First-principles data

BaMn2Sn2 (I4/mmm) by vdW-DF2 -> total magnetic moment per formula unit 0.00 μB
Li2SiSe2S (Cmc21) by r²SCAN -> magnetic moment 0.00 μB/formula unit